First-principles data

- NbVC in #129: DFT (PBEsol) cell volume (6 atoms) 71.67 Å³, volume per atom 11.95 Å³
- Mg3Pt5 in #65: DFT (r2SCAN) unit-cell volume 245.4 Å³, number of atoms in the cell 16
- Ca7BeMn8Te8O48 in P1: r2SCAN+U volume of the unit cell 873.4 Å³, number of formula units Z 1
- Al2TeSe in #160: PBE+D3 volume of the unit cell (hexagonal axes) 686.5 Å³, number of formula units Z 6
- CuGe3Si in R-3m: DFT (r2SCAN) unit cell volume (hexagonal axes) 2962 Å³, number of atoms in the cell 150
- ErCu3FeTi3O12 in #148: r2SCAN+U conventional cell volume (hexagonal axes, Z = 3) 607.2 Å³
- VCo2 in Immm: DFT (PBEsol) volume of the conventional unit cell (6 atoms) 65.32 Å³, volume per atom 10.89 Å³
- Ca2N in #60: DFT (r2SCAN) volume of the unit cell (Z = 4) 251.4 Å³, volume per atom 20.95 Å³